Task: estimate the r2SCAN meta-GGA result for Y2AuAl6Si4 (space group R-3m).
Answer: colour CIELAB (L*) 75, colour CIELAB (a*) 2, colour CIELAB (b*) 2 and colour CIELAB (C*) 2

Q: What does r2SCAN meta-GGA give for alpha-PbO2-type zinc fluoride?
A: The electron density of states mass is 0.45 m_e, the effective density of conduction states at 300 K is 7.5e+18 per cm³, the distance to the next conduction band is 4.62 eV, the hole mass is 4.7 m_e, the hole density of states mass is 13 m_e and the effective density of valence states at 300 K is 1.2e+21 per cm³.

Experimentally, Al5C3N (P63mc) has a density of 3.039 g/cm³ (X-ray density, X-ray diffraction).
Task: estimate the r2SCAN meta-GGA result for Al5C3N (space group P63/mmc).
Answer: energy above hull 47 meV/atom, cohesive energy 5.55 eV/atom and density 3.08 g/cm³

Task: estimate the r2SCAN+U result for the (110) facet of strontium manganese tin oxide Sr2Mn2SnO8 (space group C2/m) (O termination above O and Sr, from the bulk band edges).
Answer: surface electron affinity 3.24 eV